At the r2SCAN level, Co21Ge2B6 (#225) shows a vibrational entropy (50 K) of 35 J/(mol K), a vibrational entropy (100 K) of 162 J/(mol K), a vibrational entropy (200 K) of 447 J/(mol K), a vibrational entropy (298 K) of 676 J/(mol K), a vibrational entropy (600 K) of 1137 J/(mol K) and a vibrational entropy (1000 K) of 1494 J/(mol K).